Calculated properties

Q: What does PBEsol+DMFT give for Ni4In5Sn3 (P-43m) (remark: doubtful: the k-mesh, or the interpolation on it, may be too coarse)?
A: The Sommerfeld parameter γ is 8.14 mJ/(mol K²).

Task: estimate the r2SCAN result for Ca5Pt2Sn5 (C2/m).
Answer: ΔE_hull 104 meV/atom, cohesive energy E_c 3.94 eV/atom, D(E_F) 0.52 per eV per atom, bare Sommerfeld coefficient 14.6 mJ/(mol K²), ρ 6.37 g/cm3 and DFT+SOC formation energy -0.761 eV/atom

Q: What does r2SCAN give for La2Zr3Zn2 (R3m)?
A: The ΔE_hull is 98 meV/atom, the cohesive energy E_c is 4.08 eV/atom, the D(E_F) is 0.64 per eV per atom, the bare Sommerfeld coefficient is 10.50 mJ/(mol K²) and the ρ is 6.53 g/cm3.

Q: What does r2SCAN give for Ag5Zn8 with Sn on 3 of 16 Zn sites (remark: it fails the test of stability)?
A: The volumetric change from elements to compound is -0.792 %, the enthalpy of formation is 0.0372 eV/atom and the E(compound) − E(competing phases) is 0.067 eV/atom.

Q: What does r2SCAN give for CaY2Ge2 (P4/mbm)?
A: The ΔE_hull is 88 meV/atom, the cohesive energy E_c is 4.45 eV/atom, the D(E_F) is 0.30 per eV per atom, the bare Sommerfeld coefficient is 3.50 mJ/(mol K²) and the ρ is 4.88 g/cm3.

Q: What does r2SCAN+rVV10 give for Cs2IrI2Br4 (I4/mmm)?
A: The ΔE_hull is 21 meV/atom, the cohesive energy E_c is 3.07 eV/atom, the D(E_F) is 0.57 per eV per atom, the bare Sommerfeld coefficient is 12.15 mJ/(mol K²), the ρ is 5.49 g/cm3 and the DFT+SOC formation energy is -1.083 eV/atom.

Experimentally, MgCr2O4 (Fd-3m) has a heat capacity of 126.8 J/(mol K) (298 K).
Q: What does r2SCAN+U give for magnesium chromite (MgCr2O4) (Cmcm)?
A: The constant-volume heat capacity at 50 K is 7.7 J/(mol K), the constant-volume heat capacity at 100 K is 35.0 J/(mol K), the constant-volume heat capacity at 200 K is 92.4 J/(mol K), the constant-volume heat capacity at 298 K is 126.0 J/(mol K), the constant-volume heat capacity at 600 K is 159.6 J/(mol K) and the constant-volume heat capacity at 1000 K is 169.4 J/(mol K).

Q: What does PBEsol+DMFT give for ScHfNi (P4/nmm) (on the lattice of YHfNi)?
A: The Sommerfeld parameter γ is 7.686 mJ/(mol K²).

Task: estimate the r2SCAN result for Y3RuGa3 (C2/m).
Answer: ΔE_hull 13 meV/atom, cohesive energy E_c 4.57 eV/atom, D(E_F) 0.66 per eV per atom, bare Sommerfeld coefficient 10.92 mJ/(mol K²) and ρ 6.25 g/cm3

Task: estimate the r2SCAN result for CrTa2Se4 (C2/m).
Answer: ΔE_hull 35 meV/atom, cohesive energy E_c 5.06 eV/atom, D(E_F) 0.31 per eV per atom, bare Sommerfeld coefficient 5.11 mJ/(mol K²), ρ 8.74 g/cm3 and DFT+SOC formation energy -0.843 eV/atom

Task: estimate the r2SCAN result for Y5Fe2Bi (I4/mcm).
Answer: ΔE_hull 64 meV/atom, cohesive energy E_c 4.27 eV/atom, D(E_F) 0.42 per eV per atom, bare Sommerfeld coefficient 7.92 mJ/(mol K²), ρ 5.99 g/cm3 and DFT+SOC formation energy -0.231 eV/atom

Task: estimate the r2SCAN result for Ba2AgZn3In4 (P-4m2).
Answer: ΔE_hull 55 meV/atom, cohesive energy E_c 2.48 eV/atom, D(E_F) 0.46 per eV per atom, bare Sommerfeld coefficient 10.9 mJ/(mol K²) and ρ 6.65 g/cm3